Calculations on ordered Li$_2$ZnGa$_{0.5}$Al$_{0.5}$ in P$\bar{4}$m2 with r²SCAN yield a bulk modulus B of 50 GPa.